First-principles data

| Formula | Symmetry | Case | Functional | Remark | Result |
|---|---|---|---|---|---|
| Sr2Au2Sb | Immm | - | r2SCAN+rVV10 | - | states at the Fermi level per eV per atom of its element (Sr 4d) 0.45; states at the Fermi level per eV per atom of its element (Au 5d) 0.048; states at the Fermi level per eV per atom of its element (Sb 5s) 0.061; states at the Fermi level per eV per atom of its element (Sb 5p) 0.29 |
| Sc2Zn2Ga | P4/mbm | - | r²SCAN | - | nearest neighbours (Zn–Zn) 2.42 Å; nearest neighbours (Zn–Ga) 2.57 Å; nearest neighbours (Sc–Zn) 2.80 Å |
| Cs6Fe2O5 | Cm | - | r2SCAN+U+rVV10 | - | formation energy -1.48 eV per atom |
| ordered ZnSe0.75S0.25 | R3m | (10-116) facet, Zn4Se3S termination above Zn4Se3S, from the bulk band edges | HSE | - | surface electron affinity 3.81 eV |
| B2 MnPd | Pm-3m | +5.4% shear strain between [110] and [001] | HSE | not the ground state | lowest optical phonon at the zone centre (negative if imaginary) 175.3 cm⁻¹ |
| Ba3(VO)2(PO4)4 | P-1 | point defect Va_Ba, 2i site at (0.42, 0.79, 0.41), in equilibrium with the host's decomposition products | r2SCAN with HSE06 band edges | further charges may be stable | formation energy with Fermi level at valence band top (charge +2) 1.25 eV; formation energy with Fermi level at valence band top (charge +1) 2.62 eV; formation energy with Fermi level at valence band top (charge 0) 4.20 eV; formation energy with Fermi level at valence band top (charge -1) 4.88 eV; formation energy with Fermi level at valence band top (charge -2) 6.36 eV |
| Ba2Au2Te2Se | C2/m | using the Ba2Ag2Te2Se cell parameters | HSE | - | computed band gap 1.39 eV |
| Tb5O4(SeO3)2Cl3 | C2/m | - | r²SCAN | 4f levels left out | energy above hull 1 meV/atom; density 6.21 g/cm³ |
| I4/mmm Bi2O2Se(103) on R-3m GeSb2Te4(0001) | - | - | r2SCAN+rVV10 with HSE06 band edges | - | valence offset (film less substrate) -0.77 eV |
| ordered HgS0.5Se0.5 | P6_3mc | - | r²SCAN | - | lowest optical phonon at the zone centre (negative if imaginary) 17.03 cm⁻¹ |
| VMo2 | I4/mmm | - | optB88-vdW | - | volume 15.0 Å³ per atom |
| Ta2CrMn3 | R-3m | - | r²SCAN | doubtful | volume 13.9 Å³ per atom |
| AgTe2 | P6_3/mmc | - | r2SCAN+rVV10 | - | states at the Fermi level 0.46 per eV per atom |
| Ag2Zn5Ga | I4mm | - | r²SCAN | - | plasma frequency 7.39 eV; rms Fermi velocity 12.2 ×10⁵ m/s; resistivity times mean free path 11.8 ×10⁻¹⁶ Ω m²; lowest plasma frequency 6.13 eV; highest plasma frequency 7.94 eV; resistivity times mean free path along best axis 10.3 ×10⁻¹⁶ Ω m² |
| Ag3Sn | I4/mmm | - | r²SCAN | - | superconducting gap 0.043 meV; London penetration depth 33 nm; coherence length 3600 nm; Sommerfeld coefficient with phonon enhancement 4.4 mJ/(K² mol of formula units); states of both spins at Fermi level 0.32 per eV per atom; plasma energy 7.1 eV |
| BaSrMnTe3 | Cmcm | - | r2SCAN+rVV10 | - | largest spin moment within a sphere 4.31 μB |
| K2Ti8O17 | C2/m | - | r²SCAN | - | mean Bader basin volume (K) 18.9 Å³; mean Bader basin volume (Ti) 7.1 Å³; mean Bader basin volume (O) 14.4 Å³ |
| LiGa3N3H | P3m1 | (0001) facet | r²SCAN | may be polar | surface energy 1.22 J/m² |
| C2/m TaTe2(20-1)/R-3m RbErS2(10-14) | - | - | r2SCAN+rVV10 | this method failed a lab check: work of separation | work of separation 0.32 J/m² |
| ordered Hf0.5Ti0.5N | P4/mmm | - | r²SCAN | - | net magnetic moment 0.00 μB per atom |
| C8H10N14O4 | P-1 | - | r2SCAN+rVV10 | - | electron mass (along a) 1.3 m_e |
| ZnMnS2 | R3m | - | r²SCAN | - | electron mass (in the ab plane) 3.6 m_e; electron mass (along c) 1.2 m_e |
| non-crystalline (Ta2O5)0.351(HfO2)0.649 | - | - | r2SCAN+rVV10 | a learned potential made the glass; this method failed its lab check; its conductivities tend to be low | Allen-Feldman thermal conductivity (600 K) 0.894 W/(m K) |
| silicon oxide phosphate | R-3 | - | r2SCAN+rVV10 | - | largest acousto-optic figure of merit for longitudinal sound 0.65 10⁻¹⁵ s³/kg; largest Brillouin figure n⁷p²/ρv 61.8 10⁻⁹ m² s/kg; change of the mean refractive index with pressure 3.37 10⁻³ per GPa; largest stress-optic coefficient 2.65 per TPa |